Simulation summary

## TiAl3N4 [I4/mmm, tetragonal], (100) surface plane, t_film = 6.2 Å
PET-OMAD-S (machine-learned potential) results
surface energy: 1.36 J/m²

## Ca2BN2F [Pnma], (100) surface, ending in Ca over F
r²SCAN results
surface energy: 1.12 J/m²

## Fe2NiSi [F-43m], (100) surface, ending in half a plane of FeSi over FeNi
r²SCAN results
surface energy: 2.61 J/m²

## NiO2 [Fd-3m, cubic], (210) surface plane, spin polarization neglected
r²SCAN results
surface energy: 1.84 J/m²